Calculations on Pa1 Pu2 Se6 Tl3 (No. 12) with HSE06 yield a calculated E_gap of 0.8 eV.